1. orthorhombic Al5InP2As4 (Pmm2, orthorhombic): PET-OMat-S (machine-learned potential) unit cell volume (12 atoms) 281.8 Å³